Li3LaBi2 in P-3m1, at 300 K / r²SCAN / lattice thermal conductivity 3.6 W/(m K) / isotopically pure lattice thermal conductivity 3.6 W/(m K) / lattice thermal conductivity in 100 nm grains 2.5 W/(m K) / lattice thermal diffusivity 2.3 mm²/s / isochoric heat capacity 1.56 MJ/(m³ K) / heat capacity weighted anharmonic linewidth percent of frequency 2.4
Ti8AlC4 in I4/m / r²SCAN / superconducting gap 0.030 meV / London penetration depth 85 nm / coherence length 1300 nm / Sommerfeld coefficient with phonon enhancement 24 mJ/(K² mol of formula units) / states of both spins at Fermi level 0.59 per eV per atom / plasma energy 2.7 eV